Simulation summary

TiPt6Ga (space group P4/mmm), interstitial Si by r2SCAN → effective volume of one added silicon atom 24.6 Å^3, net cell magnetic moment change ΔM for one added Si atom 0.00 Bohr magnetons